Simulation summary

crystal	symmetry	functional	remark	result
LiBa3Nb2O5(BO3)2F	Amm2, #38	PBEsol	-	cell volume V 536.8 Å³; number of formula units Z 2
C14 TiCr2	-	r2SCAN+rVV10	-	volume of the unit cell 157.9 Å³; number of formula units Z 4
aluminum vanadium sulfide Al2VS4	P-3m1, #164	r2SCAN+rVV10	-	volume of the conventional unit cell 139.7 Å³; number of atoms in the cell 7
intermetallic Co2NiAl3	P4/mmm, #123	mBEEF	-	unit-cell volume 67.81 Å³; number of formula units Z 1; volume per atom 11.30 Å³
zinc bismuth bromide ZnBiBr	Cmcm, #63	r2SCAN+D3(BJ)	-	unit cell volume 372.8 Å³; number of formula units Z 4
BaAlGaB2O7	R3, #146	r2SCAN	-	unit cell volume (hexagonal axes) 549.8 Å³; number of formula units Z 3; volume per atom 15.27 Å³
lead cadmium sulfide PbCdS2	R-3m, #166	PET-OMAD-S (machine-learned potential)	-	unit cell volume (hexagonal axes) 270.5 Å³; number of atoms in the cell 12; volume per atom 22.54 Å³
CsLuO2	P63/mmc	r2SCAN+rVV10	-	conventional cell volume (Z = 2) 139.0 Å³
ReRh2	Immm	MS-PBEl	-	unit cell volume 82.95 Å³; number of atoms in the cell 6
lanthanum chromium oxide La5Cr5O14	C2, #5	r2SCAN+U	-	unit-cell volume (96 atoms) 1173 Å³
K2CAs2	I4/mmm, #139	r2SCAN	doubtful: it relaxed to a cell whose proportions differ from the given one's by over 8%	cell volume V 379.6 Å³; number of formula units Z 2
intermetallic NbW3Co8	P-4m2, #115	SevenNet-l3i5 (machine-learned potential)	-	unit cell volume 147.5 Å³; number of atoms in the cell 12